Sr₃Ni₂P₃ [Cmcm, no. 63] by DFT-r2SCAN => Sr-4d N(E_F) per eV per Sr atom 0.13, Ni-3d N(E_F) per eV per Ni atom 0.57, P-3p N(E_F) per eV per P atom 0.24
La₃In₄Al₂ [C2/m, no. 12] by DFT-r2SCAN => Drude plasma energy ħΩ_p 2.76 eV, rms electron group velocity at E_F 4.15 ×10⁵ m/s, ρ·λ 29.1 ×10⁻¹⁶ Ω m², minimum plasma frequency 2.59 eV, maximum Drude plasma frequency 2.89 eV, ρ × λ (best axis) 26.5 ×10⁻¹⁶ Ω m²
ScMgZr₂ [P4/mmm, no. 123] by DFT-r2SCAN => unscreened intraband plasma energy 2.95 eV, lowest unscreened intraband plasma energy over electric-field directions 1.81 eV, lowest plasmon energy ħω_pl 14.59 eV, localised surface plasmon Q factor (−ε_1/ε_2) for 633 nm light 0.08, total solar absorptance of an opaque surface 40 %, visible transmittance T_vis at a film thickness of 10 nm 21 %
YRhInGa₄ [P4/mmm, no. 123] by DFT-r2SCAN => interband part of Im ε(ω) at a photon energy of 0.5 eV 40, interband part of Im ε(ω) at a photon energy of 0.75 eV 33, interband part of Im ε(ω) at a photon energy of 1 eV 27, interband part of Im ε(ω) at a photon energy of 1.25 eV 23, interband part of Im ε(ω) at a photon energy of 1.5 eV 22, interband part of Im ε(ω) at a photon energy of 2 eV 24
Mg₂Au₅Ge [Cmmm, no. 65] by DFT-r2SCAN => Fermi-level density of states g(E_F) in the presence of SOC 0.27 per eV per atom
K₃Au₃Sb₂ [R3̄m, no. 166] by r2SCAN+rVV10 => heat of formation -0.51 eV per atom
Sb₂Te(0001) [P3̄m1]/TiN(100) [Fm3̄m] interface by r2SCAN+rVV10 => work of separation per unit area 0.644 J m⁻², minimum distance across the interface d_min 3.03 Å, work function difference (Sb₂Te minus TiN) 1.52 eV
C10H6N2S2 [C2/c] by DFT-HSE06 => computed minimum direct energy gap 2.70 eV, bandgap calculated with spin–orbit coupling (SOC) 2.51 eV
CdSnAsP [I2₁2₁2₁, no. 24], cadmium-site vacancy, at the chemical potential limit most favorable to the defect by r2SCAN+rVV10 with HSE06 band edges (remark: further charges may be stable) => ΔH_f (E_F = E_VBM + E_g/2) 2.03 eV
LaPd3 on AlGaN2(0001) by r2SCAN with HSE06 band edges (remark: this method failed its lab check) => barrier height Φ_Bn 1.28 eV, barrier height Φ_Bp 2.90 eV
Ti₆CoTe₂ [P6̄2m, no. 189] by DFT-r2SCAN => Drude plasma energy ħΩ_p 2.68 eV, rms electron group velocity at E_F 2.49 ×10⁵ m/s, ρ·λ 17.4 ×10⁻¹⁶ Ω m², minimum plasma frequency 1.40 eV, maximum Drude plasma frequency 4.21 eV, ρ × λ (best axis) 7.18 ×10⁻¹⁶ Ω m²
bismuth oxide iodate [Pca2₁, no. 29], (010) surface plane, atoms: as cut by r2SCAN+rVV10 => surface semi-local DFT ionization potential (IP) 6.64 eV, surface semi-local DFT electron affinity (EA) 3.82 eV
DyMgSn [I4/mmm, no. 139], Mössbauer hyperfine parameters of 119Sn by DFT-r2SCAN => isomeric shift of Sn referred to CaSnO₃ or SnO₂ 1.83 mm/s, Sn quadrupole splitting -0.54 mm/s, V_zz at the Sn nucleus 6.57 ×10²¹ V/m², Sn quadrupolar asymmetry parameter η_Q 0.00
YAlSi [P6̄m2, no. 187] by DFT-r2SCAN => average interband contribution to Im(ε) in the 800–2500 nm range 41
Co₅Ge₃ [C2/c, no. 15] by r2SCAN+DMFT at 600 K with a fixed double counting => magnetic-ion character at the poorer band edge in DMFT, set to 0 if gapless or if a wide band determines the gap 0.00 %
orthorhombic LaInO3 [Pnma], Ga substituting for In, 25% Ga by DFT-HSE06 => computed maximum gap around the Fermi energy 4.471 eV, computed HOMO-LUMO energy gap ΔE_HL 4.471 eV
UIr3 [Pm-3m] by DFT-r2SCAN => saturation magnetization 0.093 T, Fermi-level spin polarization 45 %
C₁₄H₁₄CuN₄O₆ [P1̄, no. 2] by r2SCAN+rVV10 => Curie–Weiss θ -1.1 K
Cd(BF₄)₂ [C2/c, no. 15] by r2SCAN shifted to the HSE06 gap => long-wavelength refractive index 1.38, high-frequency dielectric constant 1.89, optical constant n at 589 nm 1.38, long-wavelength birefringence 0.011, birefringence (λ = 589 nm) 0.011, Abbe coefficient 120
Ba2Al2As3 [C2/m] by DFT-HSE06 => computed bandgap energy 0.00 eV
Mn₃RuGaSb₅ [P6₃mc, no. 186] by r2SCAN+rVV10 => maximum local magnetic moment 4.17 Bohr magnetons, saturation magnetization 0.60 T, magnitude of the spin polarisation P at the Fermi energy 7 %, ferromagnetic stabilization energy relative to the lowest competing magnetic order 5 meV per magnetic atom
copper(II) ultraphosphate [P1̄, no. 2] by DFT-r2SCAN => minimum P–O interatomic distance 1.45 Å, minimum Cu–O interatomic distance 1.94 Å
RbPb₂NpCl₈ [Pmmm, no. 47] by r2SCAN+rVV10 => minimum Np–Cl interatomic distance 2.84 Å, minimum Pb–Cl interatomic distance 2.85 Å, minimum Rb–Cl interatomic distance 3.14 Å
bismuth nickel oxide [R3, no. 146] by r2SCAN+U (remark: without LO-TO splitting) => highest Γ-point phonon frequency 545 1/cm